{"formula": "PdZn", "sg": "#59", "xc": "r²SCAN", "cell volume V (Z = 2) [Å³]": 57.26, "volume per atom [Å³]": 14.31}
{"formula": "Cd4ZnHgS6", "sg": "Cm", "xc": "optB88-vdW", "volume of the unit cell (Z = 2) [Å³]": 602.6, "volume per atom [Å³]": 25.11}
{"formula": "WC-type molybdenum mononitride", "sg": "#187", "xc": "GGA-PBEsol", "volume of the conventional unit cell (2 atoms) [Å³]": 19.83, "volume per atom [Å³]": 9.915}
{"formula": "NbTa5C6", "sg": "#164", "xc": "r²SCAN", "unit cell volume (Z = 1) [Å³]": 133.6}